DFT results

NaSbI4 (space group C2/m) | r2SCAN+rVV10 | conduction-band effective mass 0.37 mₑ
Sc₂AgLiSe₄ (space group P2/m) | r²SCAN | conduction-band effective mass 0.93 mₑ